orthorhombic Ca2RhIrGe2 (space group Ibam)
functional: r²SCAN
unscreened intraband plasma energy: 2.93 eV
smallest principal Drude plasma energy ħω_p: 2.80 eV
lowest plasmon energy: 14.29 eV
percentage of solar radiation absorbed by an opaque slab: 52 %
visible light transmission (VLT) through a 10 nm film: 29 %
spectral extent of optical hyperbolicity: 0.00 eV

rhombohedral Ni3InSnSe2 (space group R-3m)
functional: r²SCAN
unscreened intraband plasma energy: 3.72 eV
smallest principal Drude plasma energy ħω_p: 2.57 eV
lowest plasmon energy: 15.57 eV
percentage of solar radiation absorbed by an opaque slab: 49 %
visible light transmission (VLT) through a 10 nm film: 31 %
spectral extent of optical hyperbolicity: 0.00 eV

cubic Ca2AgZn6 (space group Fm-3m)
functional: r²SCAN
unscreened intraband plasma energy: 5.05 eV
lowest plasmon energy: 11.08 eV
negative of the ratio of the real to the imaginary part of the permittivity at 633 nm: 2.1
percentage of solar radiation absorbed by an opaque slab: 19 %
visible light transmission (VLT) through a 10 nm film: 35 %
average interband contribution to Im(ε) in the 800–2500 nm range: 64

tetragonal Ac2HgO2 (space group I4/mmm)
functional: r2SCAN+rVV10
unscreened intraband plasma energy: 3.50 eV
smallest principal Drude plasma energy ħω_p: 2.18 eV
lowest plasmon energy: 2.01 eV
photon-energy span of the clear window above the plasmon: 0.03 eV
percentage of solar radiation absorbed by an opaque slab: 53 %
visible light transmission (VLT) through a 10 nm film: 85 %

orthorhombic Pt2Cu5B (space group Pbam)
functional: r²SCAN
unscreened intraband plasma energy: 6.00 eV
smallest principal Drude plasma energy ħω_p: 5.41 eV
negative of the ratio of the real to the imaginary part of the permittivity at 633 nm: 0.33
percentage of solar radiation absorbed by an opaque slab: 32 %
visible light transmission (VLT) through a 10 nm film: 27 %
spectral extent of optical hyperbolicity: 0.00 eV

Y4ScAg (space group P4/mmm)
functional: r²SCAN
unscreened intraband plasma energy: 2.88 eV
smallest principal Drude plasma energy ħω_p: 1.43 eV
lowest plasmon energy: 12.05 eV
negative of the ratio of the real to the imaginary part of the permittivity at 633 nm: 0.02
percentage of solar radiation absorbed by an opaque slab: 47 %
visible light transmission (VLT) through a 10 nm film: 32 %

orthorhombic Sr3Mg3Zn8 (space group Immm)
functional: r²SCAN
unscreened intraband plasma energy: 3.88 eV
smallest principal Drude plasma energy ħω_p: 3.46 eV
lowest plasmon energy: 11.00 eV
negative of the ratio of the real to the imaginary part of the permittivity at 633 nm: 1.0
percentage of solar radiation absorbed by an opaque slab: 28 %
visible light transmission (VLT) through a 10 nm film: 28 %

SrNi2In3 (space group Cmcm)
functional: r²SCAN
unscreened intraband plasma energy: 3.70 eV
smallest principal Drude plasma energy ħω_p: 3.14 eV
lowest plasmon energy: 11.85 eV
percentage of solar radiation absorbed by an opaque slab: 44 %
visible light transmission (VLT) through a 10 nm film: 29 %
spectral extent of optical hyperbolicity: 0.00 eV

monoclinic Ba2Ag2In3 (space group C2/m)
functional: r²SCAN
unscreened intraband plasma energy: 3.87 eV
smallest principal Drude plasma energy ħω_p: 3.09 eV
lowest plasmon energy: 9.14 eV
negative of the ratio of the real to the imaginary part of the permittivity at 633 nm: 0.37
percentage of solar radiation absorbed by an opaque slab: 40 %
visible light transmission (VLT) through a 10 nm film: 31 %

ZrNiP2 (space group P4/nmm)
functional: r²SCAN
unscreened intraband plasma energy: 3.91 eV
smallest principal Drude plasma energy ħω_p: 2.25 eV
lowest plasmon energy: 20.18 eV
negative of the ratio of the real to the imaginary part of the permittivity at 633 nm: 0.02
percentage of solar radiation absorbed by an opaque slab: 40 %
visible light transmission (VLT) through a 10 nm film: 21 %

tetragonal BaMoFeP2 (space group I-4m2)
functional: r²SCAN
unscreened intraband plasma energy: 2.53 eV
smallest principal Drude plasma energy ħω_p: 1.30 eV
lowest plasmon energy: 13.80 eV
percentage of solar radiation absorbed by an opaque slab: 56 %
visible light transmission (VLT) through a 10 nm film: 33 %
spectral extent of optical hyperbolicity: 0.01 eV

orthorhombic TbNiSi2 (space group Cmcm)
functional: r²SCAN
unscreened intraband plasma energy: 4.82 eV
smallest principal Drude plasma energy ħω_p: 3.91 eV
lowest plasmon energy: 17.10 eV
percentage of solar radiation absorbed by an opaque slab: 46 %
visible light transmission (VLT) through a 10 nm film: 27 %
spectral extent of optical hyperbolicity: 0.00 eV

monoclinic La2PtZnIn (space group P2_1/m)
functional: r²SCAN
unscreened intraband plasma energy: 2.43 eV
smallest principal Drude plasma energy ħω_p: 2.07 eV
lowest plasmon energy: 12.14 eV
negative of the ratio of the real to the imaginary part of the permittivity at 633 nm: 0.06
percentage of solar radiation absorbed by an opaque slab: 43 %
visible light transmission (VLT) through a 10 nm film: 26 %

orthorhombic Hf2Al3 (space group Fdd2)
functional: r²SCAN
unscreened intraband plasma energy: 3.43 eV
smallest principal Drude plasma energy ħω_p: 2.80 eV
lowest plasmon energy: 17.15 eV
percentage of solar radiation absorbed by an opaque slab: 46 %
visible light transmission (VLT) through a 10 nm film: 22 %
spectral extent of optical hyperbolicity: 0.00 eV

cubic LaAuZnIn (space group F-43m)
functional: r²SCAN
unscreened intraband plasma energy: 6.07 eV
lowest plasmon energy: 12.36 eV
negative of the ratio of the real to the imaginary part of the permittivity at 633 nm: 1.0
percentage of solar radiation absorbed by an opaque slab: 33 %
visible light transmission (VLT) through a 10 nm film: 35 %
average interband contribution to Im(ε) in the 800–2500 nm range: 35

hexagonal TmCd2 (space group P6/mmm)
functional: r²SCAN
unscreened intraband plasma energy: 5.80 eV
smallest principal Drude plasma energy ħω_p: 5.12 eV
lowest plasmon energy: 7.64 eV
negative of the ratio of the real to the imaginary part of the permittivity at 633 nm: 0.65
percentage of solar radiation absorbed by an opaque slab: 39 %
visible light transmission (VLT) through a 10 nm film: 43 %